Simulation summary

formula, symmetry, functional, result
LaCrTeO6, P-31c, r2SCAN+U, unit cell volume 241.6 Å³; number of atoms in the cell 18
Au₆Zn₅Sn intermetallic, P2/m, r2SCAN, unit cell volume 199.9 Å³; number of formula units Z 1
Al₃NPSb, P3m1, PBEsol, cell volume V (6 atoms) 113.4 Å³
CsCa₂Cl₅ (cesium calcium chloride), I4/mcm, r2SCAN+rVV10, unit cell volume (32 atoms) 875.8 Å³
Ti₃Al intermetallic, P6₃/mmc, EAM (force field), volume of the unit cell (Z = 2) 137.6 Å³
Cs₂NiF₄ (cesium nickel fluoride), I4/mmm, HSEsol, unit cell volume 250.2 Å³; number of formula units Z 2
ordered AuGaSe₀.₅Te₁.₅, Fmm2, PBEsol, unit cell volume (32 atoms) 748.8 Å³
LiCuTe (lithium copper telluride), R3̄m, rev-vdW-DF2, "cell volume V (hexagonal axes, Z = 6) 369.4 Å³"